Computed values

- hexagonal barium bromide, negative charge carriers (e⁻): HSE06 with spin–orbit coupling Seebeck coefficient at 600 K (doping 1e+18 per cm³) -506 μV/K, Seebeck coefficient at 600 K (doping 1e+19 per cm³) -310 μV/K, Seebeck coefficient at 600 K (doping 1e+20 per cm³) -134 μV/K